r²SCAN+rVV10 gives Hg3B4O8 in P-1 a unit cell volume of 191.1 Å³ and a number of formula units Z of 1.
PET-OMat-S (machine-learned potential) predicts that NiV2 in Fm-3m has a cell volume (Z = 4) of 174.2 Å³.
DFT (r2SCAN) predicts that tetragonal Cu2 La1 P2 in #139 has a cell volume of 170.7 Å³, a number of atoms in the cell of 10 and a volume per atom of 17.07 Å³.
DFT (r2SCAN) gives monoclinic Ge1 O8 Pb2 Zn2 in #12 a unit-cell volume of 340.7 Å³, a number of formula units Z of 2 and a volume per atom of 13.11 Å³.
DFT (PBEsol) gives tetragonal Ag1 Cu1 Sc1 Y1 in #99 a unit cell volume of 78.52 Å³ and a number of formula units Z of 1.
HSE06+D3 predicts that orthorhombic Ge1 Te4 Zr1 in #36 has a volume of the conventional unit cell (24 atoms) of 654.2 Å³.
DFT (r2SCAN) predicts that Sc7Sn2Te2 in Imm2 has a unit-cell volume (22 atoms) of 533.4 Å³.
r²SCAN+rVV10 predicts that trigonal In1 Na1 Se2 in #164 has a volume of the unit cell (4 atoms) of 95.11 Å³.